First-principles data

* GeSb2Se4 [R-3m, No. 166]: r2SCAN+SOC (remark: The undoped crystal's own electrons and holes change the coefficient by 10 μV/K or more up to 10¹⁹ per cm³ at 600 K and up to 10¹⁹ at 900 K, and the second set's often at heavier doping and lower temperature too. Those values hang on the gap, and on giving electrons and holes the same relaxation time. r2SCAN usually makes a gap too narrow. HSE06 gives these bands a gap of 0.30 eV) undoped Seebeck coefficient (300 K) -25 μV/K, undoped Seebeck coefficient (600 K) 23 μV/K, undoped Seebeck coefficient (900 K) 33 μV/K
* Au4SnP10 [R3m, No. 160]: r2SCAN+SOC (remark: The undoped crystal's own electrons and holes change the coefficient by 10 μV/K or more up to 10²⁰ per cm³ at 300 K, up to 10²⁰ at 600 K and up to 10²¹ at 900 K, and the second set's often at heavier doping and lower temperature too. Those values, of which some even have their sign reversed, hang on the overlap, and on giving electrons and holes the same relaxation time. r2SCAN can close a real gap. HSE06 gives these bands no gap) undoped Seebeck coefficient (300 K) 0 μV/K, undoped Seebeck coefficient (600 K) -6 μV/K, undoped Seebeck coefficient (900 K) -18 μV/K
* BaCuAs [P-6m2]: r2SCAN+SOC (remark: The undoped crystal's own electrons and holes change the coefficient by 10 μV/K or more up to 10¹⁸ per cm³ at 300 K, up to 10¹⁹ at 600 K and up to 10²⁰ at 900 K, and the second set's often at heavier doping and lower temperature too. Those values hang on the gap, and on giving electrons and holes the same relaxation time. r2SCAN usually makes a gap too narrow. HSE06 gives these bands a gap of 0.55 eV) undoped Seebeck coefficient (300 K) 172 μV/K, undoped Seebeck coefficient (600 K) 106 μV/K, undoped Seebeck coefficient (900 K) 85 μV/K
* CuSbF6 [Fm-3m, No. 225]: r2SCAN+SOC (remark: The undoped crystal's own electrons and holes change the coefficient by 10 μV/K or more up to 10²¹ per cm³ at 300 K, up to 10²¹ at 600 K and up to 10²¹ at 900 K, and the second set's often at heavier doping and lower temperature too. Those values, of which some even have their sign reversed, hang on the overlap, and on giving electrons and holes the same relaxation time. r2SCAN can close a real gap. HSE06 gives these bands a gap of 0.42 eV) undoped Seebeck coefficient (300 K) -15 μV/K, undoped Seebeck coefficient (600 K) -29 μV/K, undoped Seebeck coefficient (900 K) -41 μV/K
* Rb2Au3Tl [Pmma, No. 51]: HSE06+SOC undoped Seebeck coefficient (c, 300 K) -8 μV/K, undoped Seebeck coefficient (c, 600 K) -20 μV/K, undoped Seebeck coefficient (c, 900 K) -35 μV/K
* stibnite Sb2S3 [Pnma, No. 62]: HSE06+SOC undoped Seebeck coefficient (900 K) -515 μV/K
* La2GeI2 [P-3m1, No. 164]: HSE06+SOC undoped Seebeck coefficient (a, 300 K) -568 μV/K, undoped Seebeck coefficient (a, 600 K) -326 μV/K, undoped Seebeck coefficient (a, 900 K) -232 μV/K, undoped Seebeck coefficient (c, 300 K) -889 μV/K, undoped Seebeck coefficient (c, 600 K) -528 μV/K, undoped Seebeck coefficient (c, 900 K) -375 μV/K
* Cu3PSe4 [I-42m, No. 121]: r2SCAN+SOC (remark: The undoped crystal's own electrons and holes change the coefficient by 10 μV/K or more up to 10¹⁸ per cm³ at 300 K, up to 10¹⁹ at 600 K and up to 10²⁰ at 900 K, and the second set's often at heavier doping and lower temperature too. Those values, of which some even have their sign reversed, hang on the gap, and on giving electrons and holes the same relaxation time. r2SCAN usually makes a gap too narrow. HSE06 gives these bands a gap of 0.89 eV) undoped Seebeck coefficient (300 K) -138 μV/K, undoped Seebeck coefficient (600 K) -37 μV/K, undoped Seebeck coefficient (900 K) -2 μV/K
* Ba3SrSn2 [Ibam]: r2SCAN+SOC (remark: The undoped crystal's own electrons and holes change the coefficient by 10 μV/K or more up to 10¹⁸ per cm³ at 300 K, up to 10¹⁹ at 600 K and up to 10²⁰ at 900 K, and the second set's often at heavier doping and lower temperature too. Those values hang on the gap, and on giving electrons and holes the same relaxation time. r2SCAN usually makes a gap too narrow) undoped Seebeck coefficient (300 K) -98 μV/K, undoped Seebeck coefficient (600 K) -25 μV/K
* paraelectric SbSI: r2SCAN+SOC undoped Seebeck coefficient (900 K) -462 μV/K
* K2PdC2 [P-3m1, No. 164]: r2SCAN+SOC undoped Seebeck coefficient (900 K) -201 μV/K
* SrCaZnAs2 [Cmc21]: r2SCAN+SOC (remark: The undoped crystal's own electrons and holes change the coefficient by 10 μV/K or more up to 10¹⁸ per cm³ at 900 K, and the second set's often at heavier doping and lower temperature too. Those values hang on the gap, and on giving electrons and holes the same relaxation time. r2SCAN usually makes a gap too narrow. HSE06 gives these bands a gap of 1.24 eV) undoped Seebeck coefficient (a, 600 K) -484 μV/K, undoped Seebeck coefficient (a, 900 K) -360 μV/K, undoped Seebeck coefficient (b, 600 K) 204 μV/K, undoped Seebeck coefficient (b, 900 K) 191 μV/K, undoped Seebeck coefficient (c, 600 K) 182 μV/K, undoped Seebeck coefficient (c, 900 K) 89 μV/K